{"compound": "Ni5SiS2", "space_group": "I4/mmm, no. 139", "method": "r²SCAN+rVV10", "bulk modulus [GPa]": 69}
{"compound": "cubic perovskite lead(II) zirconate", "method": "r²SCAN", "bulk modulus [GPa]": 171, "measured": "PbZrO3 (orthorhombic perovskite, Pbam): bulk modulus 154 GPa"}
{"compound": "ordered W0.2Mo0.8", "space_group": "C2/m, no. 12", "method": "r²SCAN", "bulk modulus [GPa]": 282}
{"compound": "bismuth iron palladium oxide (Bi2FePd3O8)", "space_group": "P-1, no. 2", "method": "r²SCAN+U", "bulk modulus [GPa]": 107}
{"compound": "ordered ReSi0.5Ge0.5", "space_group": "P21, no. 4", "method": "r²SCAN", "bulk modulus [GPa]": 245}
{"compound": "MnS", "space_group": "P63/mmc", "method": "r²SCAN", "remark": "not the ground state; doubtful", "bulk modulus [GPa]": 85, "measured": "MnS (alabandite, Fm-3m): bulk modulus 81 GPa (isothermal, static compression)"}
{"compound": "CeSnO4", "space_group": "R-3m", "system": "2 + 2 superlattice", "method": "HSE06", "bulk modulus [GPa]": 213}
{"compound": "Sc4AsP2Te", "space_group": "Cmmm, no. 65", "method": "HSE06", "bulk modulus [GPa]": 93}